According to r2SCAN+rVV10, beta-ZnC2O4 has a M_tot per f.u. of 0.00 μB.
According to r2SCAN, BePtOsSi in P2_1 has a M_tot per f.u. of 0.00 μB.
According to r2SCAN, Zr3NiIr2Bi3 in Imm2 has a M_tot per f.u. of 0.00 μB.
At the r2SCAN level, cristobalite-type GeO2 in P4_12_12 shows a M_tot per f.u. of 0.00 μB.
According to r2SCAN, Ir15PtLa16O48 in P-1 (remark: the magnetic order is undecided) has a M_tot per f.u. of 1.00 μB.
At the r2SCAN+rVV10 level, CsCl-type CsI in Pm-3m shows a M_tot per f.u. of 0.00 μB.
According to r2SCAN, ZrB in Cmcm (remark: the magnetic order is undecided) has a M_tot per f.u. of 0.23 μB.
At the r2SCAN+rVV10 level, La14P12Br3 in I4/m shows a M_tot per f.u. of 0.00 μB.